Calculated properties

- barium tin chloride BaSnCl$_6$ (Cc): r2SCAN+rVV10 mean Bader basin volume V$_{Bader}$ of Ba 27.8 Å3, mean Bader basin volume V$_{Bader}$ of Sn 12.3 Å3, mean Bader basin volume V$_{Bader}$ of Cl 30.7 Å3
- cesium strontium plutonium oxide Cs$_2$SrPu$_2$O$_7$ (Aem2): r2SCAN+U mean Bader basin volume V$_{Bader}$ of Cs 33.8 Å3, mean Bader basin volume V$_{Bader}$ of Sr 17.0 Å3, mean Bader basin volume V$_{Bader}$ of Pu 14.8 Å3, mean Bader basin volume V$_{Bader}$ of O 15.1 Å3
- strontium cobalt manganese oxide Sr$_3$CoMn$_2$O$_9$ (C2/m): r2SCAN+U mean Bader basin volume V$_{Bader}$ of Sr 15.0 Å3, mean Bader basin volume V$_{Bader}$ of Co 7.1 Å3, mean Bader basin volume V$_{Bader}$ of Mn 6.5 Å3, mean Bader basin volume V$_{Bader}$ of O 11.7 Å3
- MoFeIr$_2$ intermetallic (I4/mmm): r²SCAN mean Bader basin volume V$_{Bader}$ of Mo 12.4 Å3, mean Bader basin volume V$_{Bader}$ of Fe 10.0 Å3, mean Bader basin volume V$_{Bader}$ of Ir 16.9 Å3
- Bi$_2$CmO$_4$Br (P4/mmm): r²SCAN mean Bader basin volume V$_{Bader}$ of Bi 20.5 Å3, mean atomic basin volume of curium from Bader analysis 16.5 Å3, mean Bader basin volume V$_{Bader}$ of O 13.4 Å3, mean Bader basin volume V$_{Bader}$ of Br 33.5 Å3
- CaAu$_3$Sn$_2$ intermetallic (C2/m): r²SCAN mean Bader basin volume V$_{Bader}$ of Ca 14.3 Å3, mean Bader basin volume V$_{Bader}$ of Au 24.5 Å3, mean Bader basin volume V$_{Bader}$ of Sn 22.5 Å3
- francium rubidium antimonide FrRbSb$_3$ (Fmmm): r2SCAN+rVV10 mean Bader basin volume V$_{Bader}$ of Fr 48.4 Å3, mean Bader basin volume V$_{Bader}$ of Rb 30.9 Å3, mean Bader basin volume V$_{Bader}$ of Sb 49.1 Å3
- Sc4ZnSnN2 (P-6m2): r²SCAN mean Bader basin volume V$_{Bader}$ of Sc 10.8 Å3, mean Bader basin volume V$_{Bader}$ of Zn 27.2 Å3, mean Bader basin volume V$_{Bader}$ of Sn 30.4 Å3, mean Bader basin volume V$_{Bader}$ of N 14.9 Å3
- Sc$_6$AgZn$_5$ intermetallic (Cmmm): r²SCAN mean Bader basin volume V$_{Bader}$ of Sc 12.3 Å3, mean Bader basin volume V$_{Bader}$ of Ag 27.8 Å3, mean Bader basin volume V$_{Bader}$ of Zn 24.7 Å3
- radium strontium telluride RaSrTe$_2$ (R$\bar{3}$m): r2SCAN+rVV10 mean Bader basin volume V$_{Bader}$ of Ra 33.9 Å3, mean Bader basin volume V$_{Bader}$ of Sr 21.3 Å3, mean Bader basin volume V$_{Bader}$ of Te 56.0 Å3
- HfTa$_4$Mn$_5$ intermetallic (P4/mmm): r²SCAN mean Bader basin volume V$_{Bader}$ of Hf 13.7 Å3, mean Bader basin volume V$_{Bader}$ of Ta 14.6 Å3, mean Bader basin volume V$_{Bader}$ of Mn 14.3 Å3
- BaSrMgAg intermetallic (Amm2): r²SCAN mean Bader basin volume V$_{Bader}$ of Ba 36.9 Å3, mean Bader basin volume V$_{Bader}$ of Sr 28.6 Å3, mean Bader basin volume V$_{Bader}$ of Mg 36.7 Å3, mean Bader basin volume V$_{Bader}$ of Ag 51.4 Å3
- BaLaGa$_4$ intermetallic (Immm): r²SCAN mean Bader basin volume V$_{Bader}$ of Ba 27.6 Å3, mean Bader basin volume V$_{Bader}$ of La 26.0 Å3, mean Bader basin volume V$_{Bader}$ of Ga 25.9 Å3
- Hf$_4$PtAl intermetallic (I422): r²SCAN mean Bader basin volume V$_{Bader}$ of Hf 18.6 Å3, mean Bader basin volume V$_{Bader}$ of Pt 27.3 Å3, mean Bader basin volume V$_{Bader}$ of Al 17.0 Å3
- Mn$_4$AuSiC$_2$ (P$\bar{6}$m2): r²SCAN mean Bader basin volume V$_{Bader}$ of Mn 9.3 Å3, mean Bader basin volume V$_{Bader}$ of Au 19.3 Å3, mean Bader basin volume V$_{Bader}$ of Si 15.5 Å3, mean Bader basin volume V$_{Bader}$ of C 9.4 Å3
- Nb5Si2Sb (I4/mcm): r²SCAN mean Bader basin volume V$_{Bader}$ of Nb 15.9 Å3, mean Bader basin volume V$_{Bader}$ of Si 16.7 Å3, mean Bader basin volume V$_{Bader}$ of Sb 23.9 Å3